DFT results

Compound, Symmetry, Theory, Result
Ag2CdSiSe2S2, C2, DFT (r2SCAN), field gradient Vzz (Se) 23.7 ×10²¹ V/m²; field gradient's asymmetry (Se) 0.52; field gradient Vzz (S) 10.3 ×10²¹ V/m²; field gradient's asymmetry (S) 0.57; quadrupole coupling size (S) 17.2 MHz; highest NQR line (S) 9.08 MHz
AlTe, #164, r2SCAN+rVV10, field gradient Vzz (Al) -3.48 ×10²¹ V/m²; field gradient's asymmetry (Al) 0.00; quadrupole coupling size (Al) 12.3 MHz; highest NQR line (Al) 3.70 MHz; field gradient Vzz (Te) -14.9 ×10²¹ V/m²; field gradient's asymmetry (Te) 0.00
Ti4WZn3, #123, DFT (r2SCAN), field gradient Vzz (W) 25.3 ×10²¹ V/m²; field gradient's asymmetry (W) 0.09
ZrTi4In3, #123, DFT (r2SCAN), field gradient Vzz (Zr) -8.94 ×10²¹ V/m²; field gradient's asymmetry (Zr) 0.00; quadrupole coupling size (Zr) 38.0 MHz; highest NQR line (Zr) 11.4 MHz; field gradient Vzz (Ti) -1.85 ×10²¹ V/m²; field gradient's asymmetry (Ti) 0.41
AgZn2Al, #47, DFT (r2SCAN), field gradient Vzz (Ag) -2.28 ×10²¹ V/m²; field gradient's asymmetry (Ag) 0.26; field gradient Vzz (Zn) 1.89 ×10²¹ V/m²; field gradient's asymmetry (Zn) 0.77; quadrupole coupling size (Zn) 5.58 MHz; highest NQR line (Zn) 1.53 MHz
Ni(NH3)4(NO2)2, C2/m, r2SCAN+U+rVV10, field gradient Vzz (Ni) 4.33 ×10²¹ V/m²; field gradient's asymmetry (Ni) 0.04; quadrupole coupling size (Ni) 17.0 MHz; highest NQR line (Ni) 8.48 MHz
Al2CTe, I-42d, DFT (r2SCAN), field gradient Vzz (Al) -6.86 ×10²¹ V/m²; field gradient's asymmetry (Al) 0.37; quadrupole coupling size (Al) 24.3 MHz; highest NQR line (Al) 7.11 MHz; field gradient Vzz (C) 0.48 ×10²¹ V/m²; field gradient's asymmetry (C) 0.00
CeRh3, Pm-3m, DFT (r2SCAN), field gradient Vzz (Ce) 0.00 ×10²¹ V/m²; field gradient Vzz (Rh) -9.34 ×10²¹ V/m²; field gradient's asymmetry (Rh) 0.00
Ni5Si, #38, DFT (r2SCAN), field gradient Vzz (Si) 2.22 ×10²¹ V/m²; field gradient's asymmetry (Si) 0.56
Ba2Pt4GaSn3, #115, DFT (r2SCAN), field gradient Vzz (Ba) -1.22 ×10²¹ V/m²; quadrupole coupling size (Ba) 6.95 MHz; highest NQR line (Ba) 3.49 MHz; field gradient Vzz (Ga) 0.39 ×10²¹ V/m²; field gradient's asymmetry (Ga) 0.00
Sr3Ce2ZrAs6, #12, r2SCAN+rVV10, field gradient Vzz (Zr) 0.30 ×10²¹ V/m²; field gradient's asymmetry (Zr) 0.14; quadrupole coupling size (Zr) 1.27 MHz; highest NQR line (Zr) 0.380 MHz
Ta2Ru5SnB2, #127, DFT (r2SCAN), field gradient Vzz (B) 0.27 ×10²¹ V/m²; field gradient's asymmetry (B) 0.64; quadrupole coupling size (B) 0.262 MHz; highest NQR line (B) 0.140 MHz